Simulation summary

ErLuCl6(01-12) slab [No. 148]
functional: r2SCAN+rVV10
energy of adsorption of CO using the density functional chosen for this attempt: -0.76 eV